Q: What does r²SCAN + spin-orbit coupling give for n-type carriers in bixbyite Dy2O3?
A: The maximum PF/τ at 300 K is 2.8 ×10¹⁰ W/(m K² s), the maximum PF/τ at 600 K is 7.7 ×10¹⁰ W/(m K² s) and the maximum PF/τ at 900 K is 13 ×10¹⁰ W/(m K² s).

Task: estimate the HSE06 + spin-orbit coupling result for n-type carriers in BaSrTe4 (space group P4/nbm).
Answer: maximum PF/τ at 300 K 32 ×10¹⁰ W/(m K² s), maximum PF/τ at 600 K 90 ×10¹⁰ W/(m K² s) and maximum PF/τ at 900 K 130 ×10¹⁰ W/(m K² s)

Q: What does r²SCAN + spin-orbit coupling give for n-type carriers in Gd2S3-type Sc2O3?
A: The maximum PF/τ at 300 K is 3.8 ×10¹⁰ W/(m K² s), the maximum PF/τ at 600 K is 10 ×10¹⁰ W/(m K² s) and the maximum PF/τ at 900 K is 18 ×10¹⁰ W/(m K² s).

Task: estimate the r²SCAN + spin-orbit coupling result for n-type carriers in CaMg2N2 (space group P-3m1).
Answer: peak relaxation-time-normalized power factor at 300 K with S at least 100 μV K⁻¹ in absolute value 12 ×10¹⁰ W/(m K² s)

Task: estimate the HSE06 + spin-orbit coupling result for holes in the valence band of Na4SnS4 (space group P-421c).
Answer: maximum PF/τ at 300 K 9.7 ×10¹⁰ W/(m K² s), maximum PF/τ at 600 K 21 ×10¹⁰ W/(m K² s) and maximum PF/τ at 900 K 27 ×10¹⁰ W/(m K² s)

Q: What does HSE06 + spin-orbit coupling give for n-type carriers in Cu2HgSiTeS3 (space group Cm)?
A: The maximum PF/τ at 300 K is 3.4 ×10¹⁰ W/(m K² s), the maximum PF/τ at 600 K is 11 ×10¹⁰ W/(m K² s) and the maximum PF/τ at 900 K is 23 ×10¹⁰ W/(m K² s).

Task: estimate the r²SCAN + spin-orbit coupling result for n-type carriers in Cu2HfSeS2 (space group C2/m) (remark: The undoped crystal's own electrons and holes change the coefficient by 10 μV/K or more up to 10¹⁸ per cm³ at 900 K, and the second set's often at heavier doping and lower temperature too. Those values hang on the gap, and on giving electrons and holes the same relaxation time. r2SCAN usually makes a gap too narrow).
Answer: peak relaxation-time-normalized power factor at 300 K with S at least 100 μV K⁻¹ in absolute value 7.7 ×10¹⁰ W/(m K² s)

Q: What does r²SCAN + spin-orbit coupling give for holes in the valence band of BaBiAlS4 (space group P21/m)?
A: The maximum PF/τ at 300 K is 13 ×10¹⁰ W/(m K² s), the maximum PF/τ at 600 K is 21 ×10¹⁰ W/(m K² s) and the maximum PF/τ at 900 K is 29 ×10¹⁰ W/(m K² s).

Q: What does HSE06 + spin-orbit coupling give for n-type carriers in Zn(NO3)2·2H2O (space group P21/c) (remark: The electrons are so heavy that they may hop rather than move in bands, which the calculation assumes)?
A: The maximum PF/τ at 300 K is 13 ×10¹⁰ W/(m K² s), the maximum PF/τ at 600 K is 16 ×10¹⁰ W/(m K² s) and the maximum PF/τ at 900 K is 14 ×10¹⁰ W/(m K² s).

Task: estimate the HSE06 + spin-orbit coupling result for holes in the valence band of AgHg2AlSe4 (space group I-42m).
Answer: maximum PF/τ at 300 K 14 ×10¹⁰ W/(m K² s), maximum PF/τ at 600 K 37 ×10¹⁰ W/(m K² s) and maximum PF/τ at 900 K 53 ×10¹⁰ W/(m K² s)

Q: What does HSE06 + spin-orbit coupling give for holes in monazite-type CaSeO4 (space group P21/c) (remark: The holes are so heavy that they may hop rather than move in bands, which the calculation assumes)?
A: The maximum PF/τ at 300 K is 8.5 ×10¹⁰ W/(m K² s), the maximum PF/τ at 600 K is 11 ×10¹⁰ W/(m K² s) and the maximum PF/τ at 900 K is 11 ×10¹⁰ W/(m K² s).

Q: What does DFT-HSE06 give for n-type carriers in Pb2TmSbO6 (space group R-3)?
A: The maximum PF/τ at 300 K is 8.5 ×10¹⁰ W/(m K² s), the maximum PF/τ at 600 K is 23 ×10¹⁰ W/(m K² s) and the maximum PF/τ at 900 K is 41 ×10¹⁰ W/(m K² s).

Q: What does DFT-HSE06 give for electrons in HoAgTe2 (space group P-421m)?
A: The maximum PF/τ at 300 K is 11 ×10¹⁰ W/(m K² s), the maximum PF/τ at 600 K is 38 ×10¹⁰ W/(m K² s) and the maximum PF/τ at 900 K is 70 ×10¹⁰ W/(m K² s).

Q: What does r²SCAN + spin-orbit coupling give for holes in the valence band of AgCuGa2O4 (space group P-6m2) (remark: The undoped crystal's own electrons and holes change the coefficient by 10 μV/K or more up to 10¹⁹ per cm³ at 600 K and up to 10²⁰ at 900 K, and the second set's often at heavier doping and lower temperature too. Those values, of which some even have their sign reversed, hang on the gap, and on giving electrons and holes the same relaxation time. r2SCAN usually makes a gap too narrow. HSE06 gives these bands a gap of 1.64 eV)?
A: The maximum PF/τ at 300 K is 37 ×10¹⁰ W/(m K² s), the maximum PF/τ at 600 K is 52 ×10¹⁰ W/(m K² s) and the maximum PF/τ at 900 K is 60 ×10¹⁰ W/(m K² s).

Q: What does r²SCAN + spin-orbit coupling give for n-type carriers in Na2PdH2 (space group I4/mmm) (remark: The undoped crystal's own electrons and holes change the coefficient by 10 μV/K or more up to 10²⁰ per cm³ at 300 K, up to 10²⁰ at 600 K and up to 10²¹ at 900 K, and the second set's often at heavier doping and lower temperature too. Those values hang on the overlap, and on giving electrons and holes the same relaxation time. r2SCAN can close a real gap. HSE06 gives these bands no gap)?
A: The maximum PF/τ at 300 K is 4.8 ×10¹⁰ W/(m K² s), the maximum PF/τ at 600 K is 15 ×10¹⁰ W/(m K² s) and the maximum PF/τ at 900 K is 30 ×10¹⁰ W/(m K² s).

Task: estimate the r²SCAN + spin-orbit coupling result for holes in the valence band of K3BaCu7S6 (space group C2/m) (remark: The undoped crystal's own electrons and holes change the coefficient by 10 μV/K or more up to 10¹⁸ per cm³ at 300 K, up to 10¹⁹ at 600 K and up to 10²⁰ at 900 K, and the second set's often at heavier doping and lower temperature too. Those values, of which some even have their sign reversed, hang on the gap, and on giving electrons and holes the same relaxation time. r2SCAN usually makes a gap too narrow. HSE06 gives these bands a gap of 1.12 eV).
Answer: maximum PF/τ at 300 K 8.4 ×10¹⁰ W/(m K² s), maximum PF/τ at 600 K 19 ×10¹⁰ W/(m K² s) and maximum PF/τ at 900 K 25 ×10¹⁰ W/(m K² s)

Task: estimate the r²SCAN + spin-orbit coupling result for electrons in Ba4Ta2O9 (space group P63/m).
Answer: maximum PF/τ at 300 K 16 ×10¹⁰ W/(m K² s), maximum PF/τ at 600 K 27 ×10¹⁰ W/(m K² s) and maximum PF/τ at 900 K 32 ×10¹⁰ W/(m K² s)

Q: What does r²SCAN + spin-orbit coupling give for n-type carriers in Ca3Mg2Cu2As4 (space group P-3m1) (remark: The undoped crystal's own electrons and holes change the coefficient by 10 μV/K or more up to 10¹⁸ per cm³ at 600 K and up to 10¹⁹ at 900 K, and the second set's often at heavier doping and lower temperature too. Those values, of which some even have their sign reversed, hang on the gap, and on giving electrons and holes the same relaxation time. r2SCAN usually makes a gap too narrow. HSE06 gives these bands a gap of 0.87 eV)?
A: The maximum PF/τ at 300 K is 13 ×10¹⁰ W/(m K² s), the maximum PF/τ at 600 K is 42 ×10¹⁰ W/(m K² s) and the maximum PF/τ at 900 K is 75 ×10¹⁰ W/(m K² s).

Q: What does r²SCAN + spin-orbit coupling give for holes in MgSb2F12 (space group P-1) (remark: The holes are so heavy that they may hop rather than move in bands, which the calculation assumes)?
A: The maximum PF/τ at 300 K is 6.5 ×10¹⁰ W/(m K² s), the maximum PF/τ at 600 K is 7.2 ×10¹⁰ W/(m K² s) and the maximum PF/τ at 900 K is 6.6 ×10¹⁰ W/(m K² s).

Q: What does r²SCAN + spin-orbit coupling give for n-type carriers in PtGeS (space group Pca21) (remark: The undoped crystal's own electrons and holes change the coefficient by 10 μV/K or more up to 10¹⁸ per cm³ at 900 K, and the second set's often at heavier doping and lower temperature too. Those values hang on the gap, and on giving electrons and holes the same relaxation time. r2SCAN usually makes a gap too narrow. HSE06 gives these bands a gap of 1.39 eV)?
A: The maximum PF/τ at 300 K is 8.1 ×10¹⁰ W/(m K² s), the maximum PF/τ at 600 K is 28 ×10¹⁰ W/(m K² s) and the maximum PF/τ at 900 K is 54 ×10¹⁰ W/(m K² s).

Task: estimate the r²SCAN + spin-orbit coupling result for holes in Rb3IO5 (space group Cmcm) (remark: The holes are so heavy that they may hop rather than move in bands, which the calculation assumes).
Answer: maximum PF/τ at 300 K 4.9 ×10¹⁰ W/(m K² s), maximum PF/τ at 600 K 5.3 ×10¹⁰ W/(m K² s) and maximum PF/τ at 900 K 4.9 ×10¹⁰ W/(m K² s)

Q: What does HSE06 + spin-orbit coupling give for holes in Cu3TaTe2Se2 (space group Cmm2)?
A: The peak relaxation-time-normalized power factor at 300 K with S at least 100 μV K⁻¹ in absolute value is 2.6 ×10¹⁰ W/(m K² s) and the peak relaxation-time-normalized power factor at 600 K with S at least 100 μV K⁻¹ in absolute value is 12 ×10¹⁰ W/(m K² s).

Task: estimate the HSE06 + spin-orbit coupling result for holes in the valence band of CsYMo2O8 (space group P2/c).
Answer: maximum PF/τ at 300 K 18 ×10¹⁰ W/(m K² s), maximum PF/τ at 600 K 27 ×10¹⁰ W/(m K² s) and maximum PF/τ at 900 K 29 ×10¹⁰ W/(m K² s)

Task: estimate the DFT-HSE06 result for holes in the valence band of Ho2O2(CN2) (space group P-3m1).
Answer: maximum PF/τ at 300 K 19 ×10¹⁰ W/(m K² s), maximum PF/τ at 600 K 37 ×10¹⁰ W/(m K² s) and maximum PF/τ at 900 K 52 ×10¹⁰ W/(m K² s)